NiIrZn$_{2}$ [P4/mmm] / PBEsol with spin–orbit coupling / electron phonon coupling lambda 0.13 / three lowest branches share of lambda 56 % / superconducting temperature 0.00 K / superconducting temperature anisotropic 0.00 K / Sommerfeld coefficient with phonon enhancement 3.3 mJ/(K² mol of formula units) / states of both spins at Fermi level 0.31 per eV per atom
Ti5Ge3C [P63/mcm] / DFT-r2SCAN / electron phonon coupling lambda 0.47 / three lowest branches share of lambda 25 % / superconducting temperature 1.1 K / superconducting temperature anisotropic 1.2 K / superconducting temperature by McMillan's formula 1.3 K / superconducting temperature by Allen and Dynes formula 1.3 K
La$_{3}$NiPt$_{2}$In$_{3}$ [P$\bar{6}$2m] / DFT-r2SCAN / electron phonon coupling lambda 0.84 / three lowest branches share of lambda 17 % / superconducting temperature 4.9 K / superconducting temperature anisotropic 5.2 K / superconducting temperature by McMillan's formula 5.1 K / superconducting temperature by Allen and Dynes formula 5.3 K
Hf$_{3}$Cu$_{4}$Ge$_{2}$ [P$\bar{6}$2m] / DFT-r2SCAN / electron phonon coupling lambda 0.34 / three lowest branches share of lambda 19 % / superconducting temperature 0.00 K / superconducting temperature anisotropic 0.10 K / Sommerfeld coefficient with phonon enhancement 11 mJ/(K² mol of formula units) / states of both spins at Fermi level 0.37 per eV per atom